formula, symmetry, method, computed E_g [eV]
Mg3Pd3Al, R-3m, r2SCAN meta-GGA, 0.0